Computed values

BEEF-vdW gives WAg5Zn4 (P4/mmm) a density of states within about 0.2 eV of the Fermi energy of 0.367 states/eV per atom.

DFT-r2SCAN gives Ru4Ga3Al (Pmmm) a per-atom electron population of the occupied Ru(4d) states of 7.5, a barycentre of the filled part of the Ru 4d band referenced to the Fermi energy of -2.10 eV, a per-atom electron population of the occupied Ga(4s) states of 0.9, a barycentre of the filled part of the Ga 4s band referenced to the Fermi energy of -7.50 eV, a per-atom electron population of the occupied Ga(4p) states of 2.0 and a barycentre of the filled part of the Ga 4p band referenced to the Fermi energy of -3.95 eV.